BLYP run on B27 FeB finished: energy of formation = -0.2 eV/atom; vs lab value: formation enthalpy = -70 kJ/mol (approximate value)
DFT-r2SCAN run on Ba2Pd5In3 [Ibam] finished: energy of formation = -0.6 eV/atom
LAK run on orthorhombic MgHg3STe3 [Amm2] (remark: doubtful: it includes the strain energy of another functional's geometry) finished: energy of formation = -0.2 eV/atom
DFT-r2SCAN run on orthorhombic Pt3B2 [Imma] finished: energy of formation = -0.1 eV/atom
AM05 run on triclinic ordered Pt5Sn0.5Ge0.5 [P-1] (remark: doubtful: it includes the strain energy of another functional's geometry) finished: energy of formation = -0.2 eV/atom
r²SCAN+rVV10 run on rhombohedral Tl3Ce3PaS8 [R-3m] finished: energy of formation = -1.7 eV/atom
optB86b-vdW run on In3GaTe2Se2 [R3m] (remark: doubtful: it includes the strain energy of another functional's geometry) finished: energy of formation = -0.3 eV/atom
r²SCAN+rVV10 run on monoclinic C12H13ClO [Cc] finished: energy of formation = 0.0 eV/atom